First-principles data

C5H6ClN3 (space group P21/c) / r2SCAN+rVV10 shifted to the HSE06 gap / absorption threshold for vertical transitions at α = 1 μm⁻¹ 4.23 eV / theoretical absorption onset energy minus bandgap 0.01 eV / absorption threshold for vertical transitions at α = 10 μm⁻¹ 4.28 eV / direct absorption coefficient at 589 nm 0.00 per μm / photovoltaic efficiency limit of a 0.5 μm film from direct optical transitions 0.0 %
NaSr2AcS4 (space group P2/m) / r2SCAN+rVV10 shifted to the HSE06 gap / absorption threshold for vertical transitions at α = 1 μm⁻¹ 3.50 eV / theoretical absorption onset energy minus bandgap 0.71 eV / absorption threshold for vertical transitions at α = 10 μm⁻¹ 3.90 eV / direct absorption coefficient at 589 nm 0.00 per μm / photovoltaic efficiency limit of a 0.5 μm film from direct optical transitions 2.1 %
bismuth orthoborate (BiBO3) (space group R3m) / r2SCAN shifted to the HSE06 gap with spin–orbit coupling / absorption threshold for vertical transitions at α = 1 μm⁻¹ 4.55 eV / theoretical absorption onset energy minus bandgap 0.44 eV / absorption threshold for vertical transitions at α = 10 μm⁻¹ 4.65 eV / direct absorption coefficient at 589 nm 0.00 per μm / photovoltaic efficiency limit of a 0.5 μm film from direct optical transitions 0.0 %
Rb3Sr2UO6 (space group C2/m) / r2SCAN+U shifted to the HSE06 gap / absorption threshold for vertical transitions at α = 1 μm⁻¹ 4.01 eV / theoretical absorption onset energy minus bandgap 0.35 eV / absorption threshold for vertical transitions at α = 10 μm⁻¹ 5.55 eV / direct absorption coefficient at 589 nm 0.00 per μm / photovoltaic efficiency limit of a 0.5 μm film from direct optical transitions 0.1 %